First-principles data

According to PBE, CsCaP (space group P4/nmm) has a volume of the unit cell (6 atoms) of 211.9 Å³ and a volume per atom of 35.32 Å³.
At the PET-OMAD-S (machine-learned potential) level, Mo2N (space group I41/amd) shows a volume of the unit cell (12 atoms) of 141.2 Å³.
At the r²SCAN level, YbMn₂Ge₂ (space group I4/mmm) shows a volume of the unit cell of 182.1 Å³ and a number of atoms in the cell of 10.
At the PET-OMat-S+D3(BJ) (machine-learned potential) level, AlGa5N5P (space group P1) shows a volume of the unit cell of 151.2 Å³, a number of atoms in the cell of 12 and a volume per atom of 12.60 Å³.
At the PET-OMAD-S+D3(BJ) (machine-learned potential) level, Ba₂GeI₆ (space group R-3m) shows a volume of the unit cell (hexagonal axes, 27 atoms) of 1104 Å³.
At the r2SCAN+rVV10 level, C12H9ClN4Pt (space group C2/c) shows a volume of the unit cell of 1142 Å³, a number of formula units Z of 4 and a volume per atom of 10.57 Å³.
According to r2SCAN+D3(BJ), sulphur (space group P2₁/c) has a volume of the unit cell of 681.1 Å³, a number of atoms in the cell of 28 and a volume per atom of 24.32 Å³.
According to PET-OMat-S (machine-learned potential), ordered Ge₀.₄Si₀.₆ (space group R-3m) has a volume of the unit cell (hexagonal axes, 30 atoms) of 648.9 Å³.
At the SevenNet-l3i5 (machine-learned potential) level, ordered Hg₀.₂₅Zn₀.₇₅S₀.₅Te₀.₅ (space group Cm) shows a volume of the unit cell of 423.5 Å³, a number of atoms in the cell of 16 and a volume per atom of 26.47 Å³.
According to PET-OMAD-S (machine-learned potential), B₄P₂BiSb (space group P-4m2) has a volume of the unit cell (Z = 1) of 118.5 Å³.
At the PET-OMat-S (machine-learned potential) level, Ir₁₂Co₂Ru (space group I4/m) shows a volume of the unit cell (Z = 2) of 419.8 Å³.
According to SCAN, Sc₂GaN₃ (space group P-3m1) has a volume of the unit cell (Z = 1) of 64.10 Å³.